Computed values

As measured, Li3AlN2 (antifluorite type, Ia-3) has a density of 2.33 g/cm³. Li3AlN2 (space group I-42d) was studied in DFT-r2SCAN, where its density equals 2.39 g/cm³, its energy above competing phases equals 48 meV/atom and its cohesive energy equals 3.93 eV/atom.
Within DFT-r2SCAN, cubic perovskite ThTaN3 is found to have a density of 11.41 g/cm³, an energy above competing phases of 227 meV/atom and a cohesive energy of 7.11 eV/atom.
Within DFT-r2SCAN, HgPd2PtS4 (space group P21/c) is found to have a density of 7.69 g/cm³, an energy above competing phases of 11 meV/atom and a cohesive energy of 3.69 eV/atom.
Within DFT-r2SCAN, CrMn2SnC (space group P4/mmm) is found to have a density of 7.11 g/cm³, an energy above competing phases of 18 meV/atom, a cohesive energy of 4.21 eV/atom and a states at Fermi level of 0.35 per eV per atom.
Within DFT-PBEsol, TaTiC2 (space group P4/mmm) is found to have a density of 10.03 g/cm³, a mean distance to the nearest neighbour of 2.184 Å, a lattice constant a of 3.095 Å, a lattice constant c of 4.369 Å and a mean distance from the Ti site to its 6 nearest neighbours of 2.187 Å.
As measured, SrSnO3 (Pnma) has a density of 6.56 g/cm³ (orthorhombic, powder, X-ray density). Within DFT-r2SCAN, orthorhombic SrSnO3 (space group Pnma) is found to have a density of 6.37 g/cm³, an energy above competing phases of -39 meV/atom and a cohesive energy of 5.20 eV/atom.
Within DFT-r2SCAN, Rh2Au6Ga3 (space group I4/mmm) is found to have a density of 15.15 g/cm³, an energy above competing phases of 45 meV/atom, a cohesive energy of 3.89 eV/atom and a states at Fermi level of 0.32 per eV per atom.
NiTiAs2O6 (space group R3) was studied in r2SCAN+rVV10, where its density equals 4.45 g/cm³, its energy above competing phases equals 26 meV/atom and its cohesive energy equals 5.21 eV/atom.
ZnAu2SiSe4 (space group I-4) was studied in r2SCAN+rVV10, where its density equals 7.13 g/cm³, its energy above competing phases equals 144 meV/atom and its cohesive energy equals 3.39 eV/atom.
Within r2SCAN+rVV10, RbIn8 (space group I4/mmm) is found to have a density of 6.50 g/cm³, an energy above competing phases of 74 meV/atom, a cohesive energy of 2.51 eV/atom and a states at Fermi level of 0.54 per eV per atom.
La(OH)3·5H2O (space group Cm) was studied in r2SCAN+rVV10, where its density equals 2.28 g/cm³, its energy above competing phases equals 63 meV/atom and its cohesive energy equals 3.95 eV/atom.
Pt2Ge3 (space group P-3m1) was studied in DFT-PBEsol, where its density equals 11.49 g/cm³, its mean distance to the nearest neighbour equals 2.559 Å, its lattice constant a equals 4.113 Å, its lattice constant c equals 5.998 Å and its mean distance from the Ge site to its first shell of neighbours equals 2.861 Å.